When a neutral C-on-Si antisite (site 5 of 5) in Si5C3 (P3m1) (32-atom cell, Si-rich) is calculated with DFT-LDA (remark: doubtful: it includes the strain energy of another functional's geometry), the E_form is 3.66 eV.

When a neutral Sr vacancy (site 2 of 2) in Sr4N2BrI (R-3m) (32-atom cell, from the pure elements) is calculated with HSE06 hybrid DFT (remark: doubtful: it includes the strain energy of another functional's geometry), the E_form is 4.28 eV.

We ran r2SCAN meta-GGA on a neutral C-site vacancy in Zr3Zn3C (Fd-3m) (C-rich) and found that its E_form is 2.47 eV.

When a neutral Li-site vacancy (site 2 of 2) in Cs2Li2ZrSe4 (C222) (36-atom cell, from the pure elements) is calculated with HSE06 hybrid DFT (remark: doubtful: it includes the strain energy of another functional's geometry), the E_form is 3.60 eV.